First-principles data

r²SCAN predicts that the cubic Ga4Cr(321) surface [Im-3m] (no spin) has a vacuum work function of 4.30 eV.